Calculated properties

## BaCa2(CO3)2F2 (Cmcm), conduction electrons
r2SCAN + spin-orbit coupling results
(PF/τ)_max (300 K): 7.9 ×10¹⁰ W/(m K² s)
(PF/τ)_max (600 K): 16 ×10¹⁰ W/(m K² s)
(PF/τ)_max (900 K): 23 ×10¹⁰ W/(m K² s)

## Cu(NH3)2Br (C2/c), electrons
r2SCAN + spin-orbit coupling results
(PF/τ)_max (300 K): 3.0 ×10¹⁰ W/(m K² s)
(PF/τ)_max (600 K): 8.3 ×10¹⁰ W/(m K² s)
(PF/τ)_max (900 K): 15 ×10¹⁰ W/(m K² s)

## Na2LiAlF6 (P2_1/c), p-type transport
HSE06 + spin-orbit coupling results
remark: The holes are so heavy that they may hop rather than move in bands, which the calculation assumes
(PF/τ)_max (300 K): 13 ×10¹⁰ W/(m K² s)
(PF/τ)_max (600 K): 12 ×10¹⁰ W/(m K² s)
(PF/τ)_max (900 K): 12 ×10¹⁰ W/(m K² s)

## AgCd2InS4 (I-42m), p-type transport
HSE06 + spin-orbit coupling results
peak thermoelectric power factor per relaxation time at 300 K for a thermopower magnitude of 100 μV/K or more: 14 ×10¹⁰ W/(m K² s)